amorphous Hf47Ta33Si20 oxide was studied in r²SCAN (remark: a learned potential made the glass), where its dielectric constant κ (static) equals 13.996.

Within GGA-PBEsol, SrNiZnGa [#160] (on the lattice of SrAgZnGa) is found to have a minimum optical phonon frequency ω_min at the Γ point (imaginary modes negative) of 56.28 cm⁻¹.